At the DFT (r2SCAN) level, tetragonal BiAu₇Sr₂ in P-4m2, no. 115 shows an interband imaginary permittivity ε″ at 3 eV of 7.5 and an interband imaginary permittivity ε″ at 5 eV of 6.1. At the r2SCAN+rVV10 level, a hexagonal MoS₂(0001)/LaSeF(0001) junction shows an ideal work of separation (W_sep) of 0.22 J/m^2, a shortest nearest-neighbor distance across the interface of 2.81 Å and an interface dipole of 0.21 eV. At the r2SCAN+rVV10 level, an InSbS₃(001)/Sr₄As₂O(001) junction shows an ideal work of separation (W_sep) of 0.669 J/m^2, a shortest nearest-neighbor distance across the interface of 2.51 Å and an interface dipole of 1.05 eV. According to DFT (r2SCAN), amorphous W52B40Hf8 (remark: a learned potential made the glass) has a mass density of 15.1 g cm⁻³. At the DFT (r2SCAN) level, tetragonal AlWIr₂ in P4/mmm, no. 123 shows a K_0 of 303 GPa. At the r2SCAN+U level, La4Co3CrO12 in P-1 shows an average QTAIM charge of La of 2.15 e, an average QTAIM charge of Co of 1.56 e, an average QTAIM charge of Cr of 1.85 e and an average QTAIM charge of O of -1.26 e. At the r2SCAN+rVV10 with HSE06 band edges level, a native Cs interstitial in rhombohedral TmCsS₂ in R-3m, no. 166 (optimal growth conditions for forming the defect) shows a defect formation energy of the +1 charge state for E_F at the valence band edge of 1.03 eV and a defect formation energy of the 0 charge state for E_F at the valence band edge of 3.98 eV. At the r2SCAN with spin–orbit coupling level, Ag2MgSiSe4 in I-42m shows an intrinsic carrier conc. (T = 900 K) of 2.4e+16 per cm³. At the DFT (r2SCAN) level, Ca2Y3S6 in C2/m shows a plasma energy ħω_p of 2.79 eV, a root-mean-square Fermi velocity of 5.51 ×10⁵ m/s, a ρ_0 × λ of 35.3 ×10⁻¹⁶ Ω m², a plasma frequency along the direction where it is lowest of 2.55 eV, a maximum Drude plasma frequency of 2.96 eV and a ρλ product along the best axis of 31.7 ×10⁻¹⁶ Ω m². According to DFT (LDA), tetragonal Ru₂HfGe in P4/mmm, no. 123 (at the lattice parameters of TiRu₂Ge) has a calculated electronic band gap of 0.00 eV. At the hybrid DFT (HSE06) level, F on the O site in orthorhombic CaBiO₄CF in Pcca, no. 54 (4d site at (0.25, 0, 0.0)) (remark: The perfect crystal gains by a distortion that a defect or a carrier set off in another calculation, so it is probably unstable at 0 K, and these numbers are for the undistorted form) shows a transition level (+/−) above E_v of 3.70 eV and a transition level (+/−) below E_c of 0.33 eV. At the hybrid DFT (HSE06) level, the complex formed by Mg incorporated on the Zr sublattice and Mg incorporated on the Zr sublattice in monoclinic ZrO₂ in P2₁/c, no. 14 (remark: the host may rearrange around Mg_Zr–Mg_Zr(0); the host may rearrange around Mg_Zr(+2)) shows a complex binding energy (Fermi level at the host's own trapped hole's level, positive if bound) of 0.06 eV. At the r2SCAN with HSE06 band edges level, an O vacancy defect in triclinic Li₂Rb₂SiO₄ in P-1, no. 2 (Wyckoff 2i, x = 0.23, y = 0.21, z = 0.9, growth conditions giving the defect its lowest formation energy) (remark: further charges may be stable) shows a defect formation energy of the +2 charge state for E_F at the valence band edge of -4.27 eV, a defect formation energy of the +1 charge state for E_F at the valence band edge of -1.96 eV and a defect formation energy of the 0 charge state for E_F at the valence band edge of 1.02 eV. According to DFT (r2SCAN), the complex formed by an O interstitial and Si on the N site in β-Si₃N₄ (remark: Si_N–O_i(+1) can rearrange into a lower defect; the host may rearrange around Si_N–O_i(+1); Si_N–O_i can rearrange into a lower defect) has a metastable double donor level (2+/+) above E_v of 0.29 eV and a metastable donor level (+/0) above E_v of 1.77 eV. According to r2SCAN+rVV10, orthorhombic I₂BrCl in Cmc2₁, no. 36 has a zz component of the Br electric-field-gradient tensor in its principal axis system of -41.6 ×10²¹ V/m², a η of the EFG at Br of 0.59, a Br quadrupolar coupling magnitude of 310 MHz, a maximum bromine nuclear quadrupole resonance (NQR) frequency of 164 MHz, a zz component of the Cl electric-field-gradient tensor in its principal axis system of 33.6 ×10²¹ V/m² and a η of the EFG at Cl of 0.09. According to r2SCAN+rVV10 with HSE06 band edges, Mg incorporated on the In sublattice in trigonal In₂Bi₄S₉ in P-3c1, no. 165 (optimal growth conditions for forming the defect) has a defect formation energy of the +1 charge state for E_F at the valence band edge of 1.05 eV, a defect formation energy of the 0 charge state for E_F at the valence band edge of 0.59 eV and a defect formation energy of the -1 charge state for E_F at the valence band edge of 0.59 eV. At the r2SCAN+rVV10 with HSE06 band edges level, PtSe₂(0001) deposited on SiGe(110) (remark: this method failed a lab check: a barrier's change between two metals on one substrate) shows an electron injection barrier of 0.62 eV and a hole injection barrier of 0.39 eV. At the r2SCAN+rVV10 level, rhombohedral Sb₂SeS₂ in R-3m, no. 166 shows a mean atomic volume of 25.3 A^3/atom. At the DFT (r2SCAN) level, monoclinic Cr₂PbBaO₈ in C2/m, no. 12 shows a zz component of the Cr electric-field-gradient tensor in its principal axis system of 1.44 ×10²¹ V/m², a η of the EFG at Cr of 0.93, a Cr quadrupolar coupling magnitude of 5.21 MHz and a maximum chromium nuclear quadrupole resonance (NQR) frequency of 2.96 MHz. According to rVV10, C12H10CuN12 in P-1 has a magnetic moment of 0.03 μB per atom. According to DFT (PBEsol), V substituting for Ga in Ti2GaC MAX phase in P63/mmc (12.5% V) has a mean density of states in a window of roughly ±0.4 eV centred on E_F of 0.517 states/eV per atom, a spin polarization near the Fermi level of 7.11 %, a cell spin magnetic moment of 1.946 μB and a highest spin moment of any atom of 1.409 μB. According to r2SCAN+rVV10, tetragonal Bi₂AuPr in P4/nmm, no. 129 has a density of states at the Fermi energy of 0.34 per eV per atom. At the hybrid DFT (HSE06) level, WRhNi2 in I4/mmm shows a calculated electronic band gap of 0.00 eV. At the DSH level, Cs3TaO2S2 in Imm2 (at 1.5 GPa) shows a calculated lowest direct bandgap of 5.784 eV. At the DFT (r2SCAN) level, tetragonal InCuAg₂ in I-4m2, no. 119 shows a L* value of 85, a CIELAB a* of 3, a CIELAB b* of 5 and a C* value in CIELAB color space of 6. At the DFT (r2SCAN) level, orthorhombic RuVB₂ in Pmc2₁, no. 26 shows a ρλ product along the least favorable axis of 18.6 ×10⁻¹⁶ Ω m². According to r2SCAN+U shifted to the HSE06 gap, monoclinic K₂FeC₂O₆ in C2/m, no. 12 has a n(0) of 1.67, an optical dielectric constant of 2.79, a 589 nm refractive index of 1.69, a long-wavelength birefringence of 0.173, a birefringence at 589 nm of 0.186 and an Abbe's number of 47. According to DFT (PBEsol), CdMg4Se3Te2 in Cm has a mean atomic volume of 29.0 A^3/atom. At the DFT (r2SCAN) level, triclinic NbO₂F in P-1, no. 2 shows a conduction-band effective mass at 24° from [1−10] of 0.53 m_e, a conduction-band effective mass at 19° from [011] of 1.1 m_e and a conduction-band effective mass at 20° from [11−1] of 44 m_e. At the hybrid DFT (HSE06) level, triclinic BiLi₂RbBrCl₅ in P1, no. 1 (remark: doubtful: it includes the strain energy of another functional's geometry) shows a ΔE_mix vs. R-3 RbLi₂BiCl₆ and R-3 RbLi₂BiBr₆ of -0.324 meV/atom. According to DFT (r2SCAN), CsRe(H3PO4)(HPO4)2 in P-1 has a magnetic moment of 0.00 μB per atom. According to r2SCAN+rVV10, a GaS(0001)/CaCd₂P₂(0001) junction has an ideal work of separation (W_sep) of 0.310 J/m^2, a shortest nearest-neighbor distance across the interface of 3.06 Å and an interface dipole of -0.101 eV.